Simulation summary

r²SCAN+U predicts that PbVO3 [P4mm] has a Debye mean of the sound speeds of 2.60 km/s, a highest sound speed in any direction of 5.54 km/s, a lowest sound speed in any direction of 1.63 km/s, an acoustic impedance of a polycrystal of 30.4 MRayl and a least lattice thermal conductivity at 300 K by Cahill's model of 0.81 W/(m K).
r²SCAN+U predicts that tetragonal NbV3O20P4 [I4] has a Debye mean of the sound speeds of 3.62 km/s, a highest sound speed in any direction of 7.42 km/s, a lowest sound speed in any direction of 2.60 km/s, an acoustic impedance of a polycrystal of 19.3 MRayl and a least lattice thermal conductivity at 300 K by Cahill's model of 1.17 W/(m K).